Within DFT (r2SCAN), YAuGe (yttrium gold germanide) in P6₃mc, No. 186 is found to have a maximum ρλ over the transport axes of 295 ×10⁻¹⁶ Ω m². InAl₇N₅P₃ in Pm, No. 6 was studied in DFT (PBEsol), where its incompressibility equals 125 GPa. Within DFT (r2SCAN), Sr₆Ge₅N₂(011) surface in Pmmn, No. 59 (outermost layer Sr, subsurface Ge) is found to have a work function of 3.12 eV. intermetallic Y₅NiZn₄ in P4/mmm, No. 123 was studied in DFT (r2SCAN), where its Fermi-level DOS projected onto Y 4d orbitals (per eV per Y atom) equals 1.12, its Fermi-level DOS projected onto Ni 3d orbitals (per eV per Ni atom) equals 0.36 and its Fermi-level DOS projected onto Zn 3d orbitals (per eV per Zn atom) equals 0.021. Within DFT (r2SCAN), Ag₂Nb₃TeSe₆ in Amm2, No. 38 is found to have a DOS(EF) (with SOC) of 0.35 per eV per atom. Within DFT (r2SCAN), intermetallic CaMg₉Zn₂ in I4₁/amd, No. 141 is found to have a shear modulus of elasticity of 29.6 GPa, an elastic modulus of 71.3 GPa, a ν of 0.21, a calculated density of 2.39 g/cm3, a bulk modulus of 40.5 GPa and a universal elastic anisotropy (AU) of 0.02. Interstitial H in AgC6F5 in Cmcm was studied in r²SCAN+rVV10 with HSE06 band edges, where its zero-phonon line for hole capture in charge state -1 equals 2.45 eV, its lattice relaxation energy for hole capture by the -1 charge state equals 0.36 eV, its mean energy of the phonons coupled to hole capture by a centre of charge -1 equals 100 meV, its classical activation energy for non-radiative capture of a hole by the defect with charge -1 equals 3.02 eV, its vertical emission energy for radiative hole capture by the -1 state equals 2.09 eV and its PL FWHM (300 K, hole capture, initial charge -1) equals 0.46 eV. Within DFT (r2SCAN), Sc4Co2IrCu in R-3m is found to have an average atomic basin volume of scandium from Bader analysis of 10.7 Å^3, an average atomic basin volume of cobalt from Bader analysis of 19.9 Å^3, an average atomic basin volume of iridium from Bader analysis of 27.4 Å^3 and an average atomic basin volume of copper from Bader analysis of 21.3 Å^3. CsBeCl₃ (cesium beryllium chloride) in C2/m, No. 12 was studied in r²SCAN+rVV10, where its 1D u_rms(Cs) at 0 K equals 0.051 angstrom, its 1D u_rms(Be) at 0 K equals 0.074 angstrom and its 1D u_rms(Cl) at 0 K equals 0.066 angstrom. intermetallic Ag₂In₂Sn(100) surface in P4/mbm, No. 127 (16.4 Å thick film) was studied in OFR2 (remark: doubtful), where its mean density of states in a window of roughly ±0.2 eV centred on EF equals 0.362 states/eV per atom. Sr2MgP2 in Cmc21 was studied in r²SCAN+rVV10 and r²SCAN, where its centre of the most intense infrared absorption band equals 329 cm⁻¹, its infrared intensity IIR of the strongest IR-active phonon equals 444 km/mol, its total infrared absorption intensity equals 2469 km/mol and its ωLO,max equals 375 cm⁻¹. Ta6MoFe5 in Cmmm was studied in DFT (r2SCAN), where its magnetic moment per atom equals 0.06 μB/atom. wurtzite-derived Mg₂SbN₃ in Cmc2₁, No. 36 (at 600 kelvin) was studied in DFT (r2SCAN), where its median mean free path of heat-carrying phonons equals 100 nm, its median speed of heat-carrying phonons equals 3.7 km s⁻¹ and its median relaxation time of heat-carrying phonons equals 26 ps. Within DD-RSH-CAM with spin-orbit coupling, BiMg₂O₂(AsO₄) in Cmcm, No. 63 is found to have a calculated excess of the smallest direct bandgap over the fundamental bandgap at the DD-RSH-CAM level of 0.00 eV. Within DFT (r2SCAN), Y₂TiSi₂ (yttrium titanium silicide) in P4/mbm, No. 127 is found to have an Y 4d orbital occupancy per atom of 2.2, an occupied Y 4d band center relative to the Fermi level of -1.94 eV, a Ti 3d orbital occupancy per atom of 2.8, an occupied Ti 3d band center relative to the Fermi level of -0.83 eV, a Si 3p orbital occupancy per atom of 3.1 and an occupied Si 3p band center relative to the Fermi level of -2.42 eV. IrPd2Pt9 in P4/mmm was studied in DFT (r2SCAN), where its intensity reflection coefficient at 450 nm equals 73 %, its intensity reflection coefficient at 550 nm equals 77 %, its intensity reflection coefficient at 633 nm equals 79 % and its intensity reflection coefficient at 650 nm equals 79 %. CsCaP₃O₉ in Pnma, No. 62 was studied in DFT (r2SCAN), where its phonon contribution to the Helmholtz free energy (T = 50 K) equals 90 meV atom⁻¹, its phonon contribution to the Helmholtz free energy (T = 100 K) equals 87 meV atom⁻¹, its phonon contribution to the Helmholtz free energy (T = 200 K) equals 76 meV atom⁻¹, its phonon contribution to the Helmholtz free energy (T = 298 K) equals 59 meV atom⁻¹, its phonon contribution to the Helmholtz free energy (T = 600 K) equals -27 meV atom⁻¹ and its phonon contribution to the Helmholtz free energy (T = 1000 K) equals -191 meV atom⁻¹. AgCuGeSe₃(010) surface in Cc, No. 9 (18.1 Å thick film) was studied in HISS, where its calculated lowest direct bandgap equals 1.116 eV. Within DFT (r2SCAN), Fe2Co3 in R-3m is found to have a density of states at the Fermi level of 0.50 per eV per atom. TlTaOBr₂Cl₂ in C2, No. 5 was studied in r²SCAN+rVV10, where its mh* (4° from c) equals 0.42 mₑ, its m*h,b equals 3.7 mₑ and its hole effective mass at 4° from the a* axis equals 4.0 mₑ. CaCuScSe3 in P21/m was studied in GW (G0W0@r²SCAN), where its Z factor at the valence band edge equals 0.73 and its quasiparticle weight at the conduction band minimum equals 0.75. A cadmium antisite on the tellurium site (CdTe) in MgCdTe₂ (magnesium cadmium telluride) in R3m, No. 160 (3a site, fractional coordinates 0, 0, 0.88, growth limit where the defect forms most readily) was studied in r²SCAN+rVV10 with HSE06 band edges, where its defect formation energy at the valence band maximum (q = +2) equals 0.26 eV, its defect formation energy at the valence band maximum (q = +1) equals 1.25 eV, its defect formation energy at the valence band maximum (q = 0) equals 2.27 eV, its defect formation energy at the valence band maximum (q = -1) equals 4.24 eV, its defect formation energy at the valence band maximum (q = -2) equals 6.68 eV and its defect formation energy at the valence band maximum (q = -3) equals 9.46 eV. Within r²SCAN+rVV10, Y₈GeP₃Te₄ in R3̄m, No. 166 is found to have a L* of 61, an a* of 4, a color parameter b* of -3 and a chroma in the CIE L*a*b* colour space of 5. MgTiCu4 in P4/mmm was studied in DFT (r2SCAN), where its d ln μ/d ln V of the magnetic moment μ equals 1.50 and its bulk modulus equals 114 GPa.